DFT results

GFN1-xTB (tight binding) gives AlGa$_5$As$_6$ in P31m a cell volume (Z = 1) of 283.6 Å³ and a volume per atom of 23.63 Å³.
PBEsol gives Pd$_4$Cu$_5$Sn$_3$ in P3m1 a volume of the conventional unit cell of 177.4 Å³ and a number of formula units Z of 1.
r2SCAN predicts that MnPd14Te in Amm2 has a unit cell volume (Z = 2) of 490.9 Å³ and a volume per atom of 15.34 Å³.
LDA+U predicts that PdO2 in R-3m has a cell volume (hexagonal axes, Z = 3) of 100.0 Å³.
r2SCAN+U predicts that lithium iron arsenate (LiFeAsO$_4$) in I2$_1$2$_1$2$_1$ has a volume of the conventional unit cell (28 atoms) of 369.0 Å³.
r2SCAN gives rocksalt rubidium bromide a conventional cell volume (Z = 4) of 332.3 Å³.
LDA gives Ag$_2$NiSn in F$\bar{4}$3m a cell volume V of 250.3 Å³ and a number of formula units Z of 4.
rev-vdW-DF2 gives Bi$_2$Nb$_3$Te$_5$ in I$\bar{4}$3m a volume of the unit cell (40 atoms) of 992.8 Å³.
r2SCAN+U predicts that Ni$_2$In$_2$O$_5$ in P$\bar{3}$m1 has a volume of the unit cell of 106.2 Å³ and a number of formula units Z of 1.
PET-OMAD-S (machine-learned potential) gives In$_4$PAs$_3$ in I$\bar{4}$2m a cell volume of 440.2 Å³ and a number of formula units Z of 2.
PBEsol predicts that MnPtCo$_2$ in P4/mmm has a unit cell volume (Z = 1) of 46.42 Å³.
r2SCAN gives α′-Ag$_3$In in Pm$\bar{3}$m a conventional cell volume of 73.57 Å³ and a number of formula units Z of 1.